Simulation summary

Crystal; Space group; Functional; Remark; Result
SnTa2O6; C2/c, no. 15; DFT (r2SCAN); -; total magnetic moment per atom 0.0 μB per atom
InSe3; P1; r2SCAN and r2SCAN+rVV10; signs depend on the cell's orientation; "EO coefficient r53 1.01 pm/V; EO coefficient r41 0.86 pm/V; EO coefficient r31 0.75 pm/V; EO coefficient r61 -0.72 pm/V; EO coefficient r12 0.38 pm/V; EO coefficient r52 0.26 pm/V"
C2H3Cl3GaN; Pnma, no. 62; r2SCAN+rVV10; -; "nearest-neighbour C–H distance 1.09 angstrom; nearest-neighbour C–N distance 1.15 angstrom; nearest-neighbour Ga–N distance 1.95 angstrom; nearest-neighbour Ga–Cl distance 2.15 angstrom"
La4Hf3O12; P-1, no. 2; DFT (r2SCAN); -; "elastic stiffness C45 1.0 GPa; elastic stiffness C46 5.7 GPa; elastic stiffness C56 8.8 GPa"